Calculations on monoclinic Nb₂TaSe₄S₂ (space group Cm) with r2SCAN+rVV10 yield a N(E_F) with SOC of 0.44 per eV per atom.
Calculations on triclinic Bi₄B₄O₁₄ (space group P1̄) with DFT-r2SCAN yield an effective electron mass at 8° to the [11̄1̄] direction of 0.83 m_e, an effective electron mass at 15° to the [11̄1] direction of 1.6 m_e and an effective electron mass at 25° to the [111] direction of 6.7 m_e.
With DFT-r2SCAN, we obtain for Al on Hf's site next to W on Hf's site in HfZrO4 (space group Pc) (an ordered alloy) a (+2/+1) CTL above the VBM of 0.14 eV, a (+1/0) CTL above the VBM of 2.74 eV, a (0/-1) CTL above the VBM of 3.17 eV and a (-1/-2) CTL above the VBM of 3.98 eV.
With r2SCAN+rVV10, we obtain for monoclinic C₉H₃N₃ (space group C2/c) a CBM effective mass of 2.70 m_e.
With DFT (LDA), we obtain for KMnSb (space group P4/nmm) a theoretical electronic band gap of 0.50 eV.
With DFT-r2SCAN, we obtain for monoclinic Li₅NaCl₆ (space group C2/m) an energy above the hull (EAH) of 11 meV atom⁻¹, a crystal binding energy relative to isolated atoms of 3.46 eV atom⁻¹ and a calculated density of 2.12 g/cm³.
With r2SCAN with HSE06 band edges, we obtain for Se replacing P (SeP) in rhombohedral Cd₃Ag₂P₁₀ (space group R3m) (Wyck. 9b, frac. coords. 0.18 0.82 0.24) a (+1/0) CTL above the VBM of 1.23 eV, a (+1/0) CTL below the CBM of 0.29 eV, a (0/-1) CTL above the VBM of 1.32 eV and a (0/-1) CTL below the CBM of 0.21 eV.
With DFT-r2SCAN, we obtain for MgMnAu6 (space group C2/m) a V_zz at the Mg nucleus of -0.11 ×10²¹ V/m², a magnesium electric field gradient (EFG) asymmetry parameter of 0.82, a magnitude of C_Q(Mg) of 0.522 MHz and a highest nuclear quadrupole resonance frequency of magnesium of 0.142 MHz.
Calculations on BaₓPb₁₋ₓTiO₃ (x = 0.5)/KNbₓSb₁₋ₓO₃ (x = 0.75), coherently strained to (001)-oriented SrTiO₃ with a dielectric-dependent hybrid + SOC (remark: this method failed a lab check: barrier for electrons) yield a CBM of KNb₀.₇₅Sb₀.₂₅O₃ relative to Ba₀.₅Pb₀.₅TiO₃ of -0.477 eV.
With rVV10, we obtain for MnSnS4 (space group P2/m) (+4.5% shear strain between [010] and [001]) a lowest optical-branch frequency at the BZ center (negative for an imaginary mode) of 92.94 1/cm.
With r2SCAN with HSE06 band edges, we obtain for Ca on Mg's site in Ca2MgWO6 (space group P21/c) (in the growth that favours it most) (remark: further charges may be stable) an E_form at the VBM (q = +2) of -0.31 eV, an E_form at the VBM (q = +1) of -0.24 eV and an E_form at the VBM (q = 0) of 0.85 eV.
Calculations on tetragonal CrMoTa₄ (space group P4/mmm) with DFT-r2SCAN yield a Fermi-level density of states of 0.82 per eV per atom.
Calculations on tetragonal SrK₂P₄O₁₂ (space group I4̄) with DFT-r2SCAN (remark: signs depend on the cell's orientation) yield an optical-phonon contribution to the Pockels tensor element r41 of 0.81 pm/V, an optical-phonon contribution to the Pockels tensor element r63 of 0.58 pm/V, an optical-phonon contribution to the Pockels tensor element r51 of -0.06 pm/V and an optical-phonon contribution to the Pockels tensor element r13 of 0.27 pm/V.
Calculations on monoclinic Ag₅LaBa₂S₆ (space group C2/m) with DFT-r2SCAN yield an electron–LO-phonon coupling constant α_e of 1.58, a polaron binding energy for electrons of 45 meV, an electron polaron effective mass of 0.87 m_e, a Fröhlich polaron coupling constant for holes of 2.00, a hole polaron stabilization energy of 57 meV and a hole polaron effective mass of 1.5 m_e.
With DFT-r2SCAN, we obtain for hexagonal Al₃PtSr₃Ge₂ (space group P6̄2m) an E_form of -0.66 eV atom⁻¹.
With DFT-r2SCAN, we obtain for monoclinic Ir₂Co₈Fe (space group C2/m) a plasma frequency of 4.56 eV, a root-mean-square Fermi velocity of 3.48 ×10⁵ m/s, a product of resistivity and mean free path of 9.92 ×10⁻¹⁶ Ω m², an ω_p,min of 4.17 eV, a maximum plasma frequency of 4.92 eV and a ρ_0λ along the best axis of 7.59 ×10⁻¹⁶ Ω m².
With DFT-r2SCAN, we obtain for tetragonal AuCuHf (space group P4/mmm) a stiffness coefficient c11 of 170 GPa, a stiffness coefficient c12 of 161 GPa, a stiffness coefficient c13 of 131 GPa, a stiffness coefficient c33 of 259 GPa, a stiffness coefficient c44 of 66.8 GPa and a stiffness coefficient c66 of 110 GPa.
Calculations on trigonal CdHf₂B₃ (space group P3̄m1) with DFT-r2SCAN yield a G of 93.9 GPa and a Young's modulus (Y) of 236 GPa.
With DFT-r2SCAN, we obtain for Na2MnRh2S6 (space group C2/m) a stiffness coefficient c44 of 20.2 GPa, a stiffness coefficient c55 of 19.4 GPa, a stiffness coefficient c66 of 49.9 GPa, a stiffness coefficient c15 of -9.1 GPa, a stiffness coefficient c25 of 9.1 GPa and a stiffness coefficient c35 of -0.3 GPa.
With DFT-r2SCAN, we obtain for ZnScAlS4 (space group Imma) an average longitudinal optical (LO) phonon energy of 48 meV.
Calculations on tetragonal Al₂ZnSc₂ (space group P4/mbm) with DFT-r2SCAN yield a reflectivity (450 nm) of 57 %, a reflectivity (550 nm) of 54 %, a reflectivity (633 nm) of 55 % and a reflectivity (650 nm) of 55 %.
Calculations on Cl as an interstitial at the interface of SiO2 on Si(111), abrupt model (1.95×10¹⁴ per cm²) with DFT-r2SCAN (remark: another sort of site lies lower; includes band bending; a lone dopant may differ; an idealized interface; this method failed its lab check) yield an electron potential energy step due to the dopant, SiO₂ side minus Si side of 0.22 eV.
Calculations on amorphous La61Al39 oxynitride with 49% N with r2SCAN+rVV10 (remark: a learned potential made the glass) yield a harmonic lattice specific heat C_V at 500 K of 0.436 kJ/(kg K) and a harmonic lattice specific heat C_V at 600 K of 0.450 kJ/(kg K).
Calculations on triclinic NbRb₂Se₃ (space group P1̄) with r2SCAN+rVV10 shifted to the HSE06 gap yield a theoretical absorption onset relative to the band gap of 0.15 eV, an absorption threshold for vertical transitions at α = 10 μm⁻¹ of 3.14 eV, an α_dir(589 nm) of 3.1 per μm and a photovoltaic efficiency limit of a 0.5 μm film from direct optical transitions of 18.6 %.
Calculations on monoclinic RhPd₅Se₁₂ (space group C2/m) with r2SCAN+rVV10 yield a plasma frequency of 2.02 eV, a root-mean-square Fermi velocity of 4.47 ×10⁵ m/s, a product of resistivity and mean free path of 56.2 ×10⁻¹⁶ Ω m², an ω_p,min of 1.55 eV, a maximum plasma frequency of 2.22 eV and a ρ_0λ along the best axis of 47.1 ×10⁻¹⁶ Ω m².
Calculations on tetragonal Pd₂Ta₃ (space group I4/mmm) with DFT-PBEsol yield a density of states within about 0.2 eV of the Fermi energy of 0.683 states/eV per atom, an isotropic shear modulus μ (Hill approximation) of 67.03 GPa, a modulus of elasticity (Hill average) of 182.5 GPa, an elastic tensor component C11 of 264.4 GPa, an elastic tensor component C12 of 229.7 GPa and an elastic tensor component C13 of 174.2 GPa.
Calculations on orthorhombic Ge₅CdSe₄Te₂ (space group Pmm2) with rMS-RPBEl yield a density of states within about 0.4 eV of the Fermi energy of 0.353 states/eV per atom.
With r2SCAN+rVV10, we obtain for orthorhombic MnCa₂O₃ (space group Immm) (+3.6% axial strain in the [010] direction) a largest local spin magnetic moment μ_spin of 4.495 μ_B.
Calculations on O on Sb's site in Ga2SbP (space group I-42d) (in the growth that favours it most) with r2SCAN with HSE06 band edges (remark: further charges may be stable) yield a formation energy (E_F = E_g/2) of 2.52 eV.
With r2SCAN+rVV10, we obtain for orthorhombic SnBaOTe (space group Pnma) (600 K) a 50% thermal conductivity accumulation frequency of 33 1/cm and a 90% thermal conductivity accumulation frequency of 94 1/cm.
Calculations on cubic AlNb₆Te (space group Pm3̄) with PBEsol + SOC yield an electron-phonon coupling strength of 1.36, a share of the total EPC constant due to the three lowest-frequency phonon branches of 15 %, a superconducting T_c of 22 K, a T_c^aniso of 23 K, a McMillan T_c of 21 K and an Allen–Dynes T_c of 22 K.
With DFT-r2SCAN, we obtain for rhombohedral PbBaF₆ (space group R3̄) a bulk elastic modulus of 42 GPa.